Simulation summary

According to r2SCAN+rVV10, Ca8SbAs5 [I-4] has a main component Vzz of the EFG tensor at Sb of 5.76 ×10²¹ V/m², an EFG asymmetry parameter η at the Sb site of 0.00, a magnitude of the Sb quadrupole coupling constant of 75.7 MHz and a frequency of the uppermost Sb NQR line of 22.7 MHz.

At the DFT-r2SCAN level, tetragonal NiZn4 [I4/m, no. 87] shows a main component Vzz of the EFG tensor at Ni of 0.25 ×10²¹ V/m², an EFG asymmetry parameter η at the Ni site of 0.00, a magnitude of the Ni quadrupole coupling constant of 0.980 MHz, a frequency of the uppermost Ni NQR line of 0.490 MHz, a main component Vzz of the EFG tensor at Zn of 2.71 ×10²¹ V/m² and an EFG asymmetry parameter η at the Zn site of 0.92.

At the DFT-r2SCAN level, monoclinic InGeF7 [P21, no. 4] shows a main component Vzz of the EFG tensor at In of 7.32 ×10²¹ V/m², an EFG asymmetry parameter η at the In site of 0.50, a magnitude of the In quadrupole coupling constant of 137 MHz, a frequency of the uppermost In NQR line of 22.3 MHz, a main component Vzz of the EFG tensor at Ge of -5.73 ×10²¹ V/m² and an EFG asymmetry parameter η at the Ge site of 0.13.

At the r2SCAN+rVV10 level, monoclinic Cs2Th2SnTe6 [C2/m, no. 12] shows a main component Vzz of the EFG tensor at Cs of -7.17 ×10²¹ V/m², an EFG asymmetry parameter η at the Cs site of 0.17, a magnitude of the Cs quadrupole coupling constant of 0.595 MHz, a frequency of the uppermost Cs NQR line of 0.127 MHz, a main component Vzz of the EFG tensor at Th of 4.85 ×10²¹ V/m² and an EFG asymmetry parameter η at the Th site of 0.08.

According to DFT-r2SCAN, orthorhombic ScSn2 [Cmmm, no. 65] has a main component Vzz of the EFG tensor at Sc of 0.71 ×10²¹ V/m², an EFG asymmetry parameter η at the Sc site of 0.04, a magnitude of the Sc quadrupole coupling constant of 3.77 MHz and a frequency of the uppermost Sc NQR line of 0.807 MHz.

At the DFT-r2SCAN level, tetragonal Ti3Pd12Ag [P4/mmm, no. 123] shows a main component Vzz of the EFG tensor at Ag of 2.27 ×10²¹ V/m² and an EFG asymmetry parameter η at the Ag site of 0.00.

At the r2SCAN+U level, monoclinic KNiFe(PO4)2 [P21/c, no. 14] shows a main component Vzz of the EFG tensor at K of -0.90 ×10²¹ V/m², an EFG asymmetry parameter η at the K site of 0.75, a magnitude of the K quadrupole coupling constant of 1.31 MHz, a frequency of the uppermost K NQR line of 0.712 MHz, a main component Vzz of the EFG tensor at Ni of -3.67 ×10²¹ V/m² and an EFG asymmetry parameter η at the Ni site of 0.79.

At the r2SCAN+U level, monoclinic MgCr2O6 [C2/m, no. 12] shows a main component Vzz of the EFG tensor at Mg of 1.31 ×10²¹ V/m², an EFG asymmetry parameter η at the Mg site of 0.41, a magnitude of the Mg quadrupole coupling constant of 6.32 MHz, a frequency of the uppermost Mg NQR line of 1.84 MHz, a main component Vzz of the EFG tensor at Cr of 7.85 ×10²¹ V/m² and an EFG asymmetry parameter η at the Cr site of 0.64.

At the r2SCAN+rVV10 level, orthorhombic Rb3VTe2Se2 [Fmm2, no. 42] shows a main component Vzz of the EFG tensor at V of -1.34 ×10²¹ V/m², an EFG asymmetry parameter η at the V site of 0.21, a magnitude of the V quadrupole coupling constant of 1.68 MHz, a frequency of the uppermost V NQR line of 0.359 MHz, a main component Vzz of the EFG tensor at Te of 13.1 ×10²¹ V/m² and an EFG asymmetry parameter η at the Te site of 0.73.

At the DFT-r2SCAN level, La2HgC2 [C2/c] shows a main component Vzz of the EFG tensor at La of 6.28 ×10²¹ V/m², an EFG asymmetry parameter η at the La site of 0.30, a magnitude of the La quadrupole coupling constant of 31.3 MHz, a frequency of the uppermost La NQR line of 6.64 MHz, a main component Vzz of the EFG tensor at C of -4.84 ×10²¹ V/m² and an EFG asymmetry parameter η at the C site of 0.10.

According to DFT-r2SCAN, LaNi4Cu8 [I4/mmm] has a main component Vzz of the EFG tensor at La of 2.02 ×10²¹ V/m², an EFG asymmetry parameter η at the La site of 0.00, a magnitude of the La quadrupole coupling constant of 10.1 MHz, a frequency of the uppermost La NQR line of 2.16 MHz, a main component Vzz of the EFG tensor at Ni of 2.95 ×10²¹ V/m² and an EFG asymmetry parameter η at the Ni site of 0.99.

According to DFT-r2SCAN, orthorhombic VCr3 [Cmcm, no. 63] has a main component Vzz of the EFG tensor at V of 0.21 ×10²¹ V/m², an EFG asymmetry parameter η at the V site of 0.46, a magnitude of the V quadrupole coupling constant of 0.260 MHz and a frequency of the uppermost V NQR line of 0.055 MHz.

According to DFT-r2SCAN, Ru5InSi4 [P4/mmm] has a main component Vzz of the EFG tensor at In of -2.45 ×10²¹ V/m², an EFG asymmetry parameter η at the In site of 0.00, a magnitude of the In quadrupole coupling constant of 45.8 MHz and a frequency of the uppermost In NQR line of 7.63 MHz.

At the DFT-r2SCAN level, monoclinic Fe3NiAl4 [P2/m, no. 10] shows a main component Vzz of the EFG tensor at Ni of 1.54 ×10²¹ V/m², an EFG asymmetry parameter η at the Ni site of 0.46, a magnitude of the Ni quadrupole coupling constant of 6.04 MHz and a frequency of the uppermost Ni NQR line of 3.13 MHz.

According to DFT-r2SCAN, Mn3Co [I4/mmm] has a main component Vzz of the EFG tensor at Co of -0.85 ×10²¹ V/m², an EFG asymmetry parameter η at the Co site of 0.00, a magnitude of the Co quadrupole coupling constant of 8.64 MHz and a frequency of the uppermost Co NQR line of 1.85 MHz.

According to r2SCAN+rVV10, tetragonal BaLaGa [P4/nmm, no. 129] has a main component Vzz of the EFG tensor at Ga of -3.55 ×10²¹ V/m², a magnitude of the Ga quadrupole coupling constant of 14.7 MHz and a frequency of the uppermost Ga NQR line of 7.33 MHz.

At the r2SCAN+rVV10 level, triclinic C16H12CoN8 [P-1, no. 2] shows a main component Vzz of the EFG tensor at Co of -22.1 ×10²¹ V/m², an EFG asymmetry parameter η at the Co site of 0.02, a magnitude of the Co quadrupole coupling constant of 225 MHz and a frequency of the uppermost Co NQR line of 48.2 MHz.

At the DFT-r2SCAN level, LaNbSi [I4/mmm] shows a main component Vzz of the EFG tensor at Si of -0.10 ×10²¹ V/m² and an EFG asymmetry parameter η at the Si site of 0.74.

At the DFT-r2SCAN level, HfVPd14 [P4/mmm] shows a main component Vzz of the EFG tensor at Hf of -3.37 ×10²¹ V/m², an EFG asymmetry parameter η at the Hf site of 0.00, a magnitude of the Hf quadrupole coupling constant of 275 MHz, a frequency of the uppermost Hf NQR line of 58.9 MHz, a main component Vzz of the EFG tensor at V of -0.94 ×10²¹ V/m² and an EFG asymmetry parameter η at the V site of 0.00.

According to DFT-r2SCAN, Sr2Ca3P4 [P21/c] has a main component Vzz of the EFG tensor at Sr of -6.97 ×10²¹ V/m², an EFG asymmetry parameter η at the Sr site of 0.58, a magnitude of the Sr quadrupole coupling constant of 51.4 MHz and a frequency of the uppermost Sr NQR line of 8.33 MHz.

According to DFT-r2SCAN, monoclinic Bi6ZnO7(PO4)2 [C2, no. 5] has a main component Vzz of the EFG tensor at Zn of 9.89 ×10²¹ V/m², an EFG asymmetry parameter η at the Zn site of 0.74, a magnitude of the Zn quadrupole coupling constant of 29.2 MHz and a frequency of the uppermost Zn NQR line of 8.06 MHz.

At the DFT-r2SCAN level, La2CuAu3 [Fmmm] shows a main component Vzz of the EFG tensor at Cu of 7.30 ×10²¹ V/m², an EFG asymmetry parameter η at the Cu site of 0.02, a magnitude of the Cu quadrupole coupling constant of 38.8 MHz and a frequency of the uppermost Cu NQR line of 19.4 MHz.

According to r2SCAN+U+rVV10, tetragonal Fr2NiCl5 [P4/mmm, no. 123] has a main component Vzz of the EFG tensor at Fr of 24.4 ×10²¹ V/m², an EFG asymmetry parameter η at the Fr site of 0.14, a main component Vzz of the EFG tensor at Ni of 0.25 ×10²¹ V/m², an EFG asymmetry parameter η at the Ni site of 0.00, a magnitude of the Ni quadrupole coupling constant of 0.998 MHz and a frequency of the uppermost Ni NQR line of 0.499 MHz.

According to DFT-r2SCAN, tetragonal CrAl4 [I4/m, no. 87] has a main component Vzz of the EFG tensor at Cr of 2.46 ×10²¹ V/m², an EFG asymmetry parameter η at the Cr site of 0.00, a magnitude of the Cr quadrupole coupling constant of 8.92 MHz, a frequency of the uppermost Cr NQR line of 4.46 MHz, a main component Vzz of the EFG tensor at Al of 1.24 ×10²¹ V/m² and an EFG asymmetry parameter η at the Al site of 0.76.